Simulation summary

Within r²SCAN, Ca5Ga2Al (space group I4/mcm) is found to have a ħω_p of 2.31 eV, a r.m.s. Fermi speed of 3.37 ×10⁵ m/s, a bulk resistivity × electron mean free path of 33.1 ×10⁻¹⁶ Ω m², a minimum plasma frequency of 2.13 eV, a largest principal value of ω$_p$ of 2.63 eV and a product of bulk resistivity and mean free path (ρ$_{0λ}$) along the optimal axis of 27.7 ×10⁻¹⁶ Ω m².
Within r2SCAN+U, BaFeF6 (space group R-3m) is found to have a ħω_p of 1.38 eV, a r.m.s. Fermi speed of 1.40 ×10⁵ m/s, a bulk resistivity × electron mean free path of 38.0 ×10⁻¹⁶ Ω m², a minimum plasma frequency of 1.20 eV, a largest principal value of ω$_p$ of 1.67 eV and a product of bulk resistivity and mean free path (ρ$_{0λ}$) along the optimal axis of 25.8 ×10⁻¹⁶ Ω m².
Within r²SCAN, orthorhombic Mg$_2$NiPdGe$_2$ (space group #72) is found to have a ħω_p of 4.96 eV, a r.m.s. Fermi speed of 5.54 ×10⁵ m/s, a bulk resistivity × electron mean free path of 11.5 ×10⁻¹⁶ Ω m², a minimum plasma frequency of 4.65 eV, a largest principal value of ω$_p$ of 5.13 eV and a product of bulk resistivity and mean free path (ρ$_{0λ}$) along the optimal axis of 10.3 ×10⁻¹⁶ Ω m².
Within r²SCAN, tetragonal InGa$_5$ (space group #123) is found to have a ħω_p of 10.88 eV, a r.m.s. Fermi speed of 15.2 ×10⁵ m/s, a bulk resistivity × electron mean free path of 6.68 ×10⁻¹⁶ Ω m², a minimum plasma frequency of 9.98 eV, a largest principal value of ω$_p$ of 11.30 eV and a product of bulk resistivity and mean free path (ρ$_{0λ}$) along the optimal axis of 6.20 ×10⁻¹⁶ Ω m².
orthorhombic Cu$_2$BCl$_6$ (space group #72) was studied in r2SCAN+U+rVV10, where its ħω_p equals 0.60 eV, its r.m.s. Fermi speed equals 1.87 ×10⁵ m/s, its bulk resistivity × electron mean free path equals 271 ×10⁻¹⁶ Ω m², its minimum plasma frequency equals 0.21 eV, its largest principal value of ω$_p$ equals 0.97 eV and its product of bulk resistivity and mean free path (ρ$_{0λ}$) along the optimal axis equals 109 ×10⁻¹⁶ Ω m².
tetragonal NiPd$_2$Pt (space group #99) was studied in r²SCAN, where its ħω_p equals 6.60 eV, its r.m.s. Fermi speed equals 5.77 ×10⁵ m/s, its bulk resistivity × electron mean free path equals 7.45 ×10⁻¹⁶ Ω m², its minimum plasma frequency equals 5.87 eV, its largest principal value of ω$_p$ equals 6.94 eV and its product of bulk resistivity and mean free path (ρ$_{0λ}$) along the optimal axis equals 6.69 ×10⁻¹⁶ Ω m².
Within r²SCAN, monoclinic Hf$_4$W$_2$C$_3$P$_3$ (space group #15) is found to have a ħω_p of 2.89 eV, a r.m.s. Fermi speed of 4.27 ×10⁵ m/s, a bulk resistivity × electron mean free path of 26.4 ×10⁻¹⁶ Ω m², a minimum plasma frequency of 2.52 eV, a largest principal value of ω$_p$ of 3.18 eV and a product of bulk resistivity and mean free path (ρ$_{0λ}$) along the optimal axis of 22.0 ×10⁻¹⁶ Ω m².
orthorhombic V$_2$Mo$_2$Cr (space group #63) was studied in r²SCAN, where its ħω_p equals 5.53 eV, its r.m.s. Fermi speed equals 5.56 ×10⁵ m/s, its bulk resistivity × electron mean free path equals 9.51 ×10⁻¹⁶ Ω m², its minimum plasma frequency equals 4.18 eV, its largest principal value of ω$_p$ equals 6.37 eV and its product of bulk resistivity and mean free path (ρ$_{0λ}$) along the optimal axis equals 7.46 ×10⁻¹⁶ Ω m².
tetragonal Mg$_2$ZnAl$_9$ (space group #123) was studied in r²SCAN, where its ħω_p equals 9.39 eV, its r.m.s. Fermi speed equals 12.6 ×10⁵ m/s, its bulk resistivity × electron mean free path equals 7.31 ×10⁻¹⁶ Ω m², its minimum plasma frequency equals 8.91 eV, its largest principal value of ω$_p$ equals 9.63 eV and its product of bulk resistivity and mean free path (ρ$_{0λ}$) along the optimal axis equals 6.98 ×10⁻¹⁶ Ω m².
Within r2SCAN+rVV10, Ba4Pt (space group Cmce) is found to have a ħω_p of 1.47 eV, a r.m.s. Fermi speed of 2.86 ×10⁵ m/s, a bulk resistivity × electron mean free path of 71.2 ×10⁻¹⁶ Ω m², a minimum plasma frequency of 1.16 eV, a largest principal value of ω$_p$ of 1.87 eV and a product of bulk resistivity and mean free path (ρ$_{0λ}$) along the optimal axis of 49.0 ×10⁻¹⁶ Ω m².
Within r²SCAN, tetragonal YCuGa$_6$ (space group #123) is found to have a ħω_p of 4.59 eV, a r.m.s. Fermi speed of 8.88 ×10⁵ m/s, a bulk resistivity × electron mean free path of 22.2 ×10⁻¹⁶ Ω m², a minimum plasma frequency of 3.44 eV, a largest principal value of ω$_p$ of 5.07 eV and a product of bulk resistivity and mean free path (ρ$_{0λ}$) along the optimal axis of 18.7 ×10⁻¹⁶ Ω m².
Within r2SCAN+U, monoclinic FrTi$_3$F$_9$ (space group #12) is found to have a ħω_p of 1.16 eV, a r.m.s. Fermi speed of 1.88 ×10⁵ m/s, a bulk resistivity × electron mean free path of 71.3 ×10⁻¹⁶ Ω m², a minimum plasma frequency of 0.31 eV, a largest principal value of ω$_p$ of 1.86 eV and a product of bulk resistivity and mean free path (ρ$_{0λ}$) along the optimal axis of 29.4 ×10⁻¹⁶ Ω m².
tetragonal Rh$_3$Cu$_4$ (space group #139) was studied in r²SCAN, where its ħω_p equals 4.57 eV, its r.m.s. Fermi speed equals 3.53 ×10⁵ m/s, its bulk resistivity × electron mean free path equals 9.97 ×10⁻¹⁶ Ω m², its minimum plasma frequency equals 3.08 eV, its largest principal value of ω$_p$ equals 5.15 eV and its product of bulk resistivity and mean free path (ρ$_{0λ}$) along the optimal axis equals 7.80 ×10⁻¹⁶ Ω m².
Within r²SCAN, orthorhombic Ca$_2$Au$_3$Al$_2$ (space group #63) is found to have a ħω_p of 3.69 eV, a r.m.s. Fermi speed of 5.66 ×10⁵ m/s, a bulk resistivity × electron mean free path of 23.0 ×10⁻¹⁶ Ω m², a minimum plasma frequency of 2.96 eV, a largest principal value of ω$_p$ of 4.70 eV and a product of bulk resistivity and mean free path (ρ$_{0λ}$) along the optimal axis of 15.4 ×10⁻¹⁶ Ω m².
rhombohedral FePd$_2$Ag (space group #160) was studied in r²SCAN, where its ħω_p equals 6.47 eV, its r.m.s. Fermi speed equals 6.67 ×10⁵ m/s, its bulk resistivity × electron mean free path equals 9.11 ×10⁻¹⁶ Ω m², its minimum plasma frequency equals 5.34 eV, its largest principal value of ω$_p$ equals 6.97 eV and its product of bulk resistivity and mean free path (ρ$_{0λ}$) along the optimal axis equals 7.48 ×10⁻¹⁶ Ω m².
tetragonal VNi$_3$Al$_2$ (space group #123) was studied in r²SCAN, where its ħω_p equals 3.53 eV, its r.m.s. Fermi speed equals 3.34 ×10⁵ m/s, its bulk resistivity × electron mean free path equals 14.4 ×10⁻¹⁶ Ω m², its minimum plasma frequency equals 2.47 eV, its largest principal value of ω$_p$ equals 3.96 eV and its product of bulk resistivity and mean free path (ρ$_{0λ}$) along the optimal axis equals 11.6 ×10⁻¹⁶ Ω m².
TiMn3Pt12 (space group P4/mmm) was studied in r²SCAN, where its ħω_p equals 4.19 eV, its r.m.s. Fermi speed equals 3.71 ×10⁵ m/s, its bulk resistivity × electron mean free path equals 11.6 ×10⁻¹⁶ Ω m², its minimum plasma frequency equals 3.82 eV, its largest principal value of ω$_p$ equals 4.37 eV and its product of bulk resistivity and mean free path (ρ$_{0λ}$) along the optimal axis equals 10.7 ×10⁻¹⁶ Ω m².
tetragonal MgMn$_2$Pd$_9$ (space group #123) was studied in r²SCAN, where its ħω_p equals 4.26 eV, its r.m.s. Fermi speed equals 3.40 ×10⁵ m/s, its bulk resistivity × electron mean free path equals 11.4 ×10⁻¹⁶ Ω m², its minimum plasma frequency equals 3.49 eV, its largest principal value of ω$_p$ equals 4.60 eV and its product of bulk resistivity and mean free path (ρ$_{0λ}$) along the optimal axis equals 9.82 ×10⁻¹⁶ Ω m².
tetragonal Mn$_3$Rh$_4$Ge (space group #139) was studied in r²SCAN, where its ħω_p equals 3.76 eV, its r.m.s. Fermi speed equals 3.81 ×10⁵ m/s, its bulk resistivity × electron mean free path equals 15.9 ×10⁻¹⁶ Ω m², its minimum plasma frequency equals 3.48 eV, its largest principal value of ω$_p$ equals 3.89 eV and its product of bulk resistivity and mean free path (ρ$_{0λ}$) along the optimal axis equals 15.6 ×10⁻¹⁶ Ω m².
trigonal Mn$_2$AsO$_6$ (space group #150) was studied in r2SCAN+U, where its ħω_p equals 0.89 eV, its r.m.s. Fermi speed equals 2.46 ×10⁵ m/s, its bulk resistivity × electron mean free path equals 157 ×10⁻¹⁶ Ω m², its minimum plasma frequency equals 0.74 eV, its largest principal value of ω$_p$ equals 1.13 eV and its product of bulk resistivity and mean free path (ρ$_{0λ}$) along the optimal axis equals 103 ×10⁻¹⁶ Ω m².
hexagonal LaCuSb (space group #187) was studied in r²SCAN, where its ħω_p equals 3.16 eV, its r.m.s. Fermi speed equals 3.60 ×10⁵ m/s, its bulk resistivity × electron mean free path equals 18.7 ×10⁻¹⁶ Ω m², its minimum plasma frequency equals 2.83 eV, its largest principal value of ω$_p$ equals 3.31 eV and its product of bulk resistivity and mean free path (ρ$_{0λ}$) along the optimal axis equals 18.7 ×10⁻¹⁶ Ω m².
monoclinic Mg$_8$AgAu$_2$ (space group #12) was studied in r²SCAN, where its ħω_p equals 5.68 eV, its r.m.s. Fermi speed equals 9.03 ×10⁵ m/s, its bulk resistivity × electron mean free path equals 14.6 ×10⁻¹⁶ Ω m², its minimum plasma frequency equals 4.82 eV, its largest principal value of ω$_p$ equals 6.11 eV and its product of bulk resistivity and mean free path (ρ$_{0λ}$) along the optimal axis equals 12.5 ×10⁻¹⁶ Ω m².
RhSnS4 (space group C2/m) was studied in r2SCAN+rVV10, where its ħω_p equals 2.08 eV, its r.m.s. Fermi speed equals 2.24 ×10⁵ m/s, its bulk resistivity × electron mean free path equals 28.3 ×10⁻¹⁶ Ω m², its minimum plasma frequency equals 1.40 eV, its largest principal value of ω$_p$ equals 2.93 eV and its product of bulk resistivity and mean free path (ρ$_{0λ}$) along the optimal axis equals 15.4 ×10⁻¹⁶ Ω m².
Within r²SCAN, tetragonal Hf$_2$TiP$_2$ (space group #127) is found to have a ħω_p of 2.57 eV, a r.m.s. Fermi speed of 3.73 ×10⁵ m/s, a bulk resistivity × electron mean free path of 29.9 ×10⁻¹⁶ Ω m², a minimum plasma frequency of 2.48 eV, a largest principal value of ω$_p$ of 2.62 eV and a product of bulk resistivity and mean free path (ρ$_{0λ}$) along the optimal axis of 29.8 ×10⁻¹⁶ Ω m².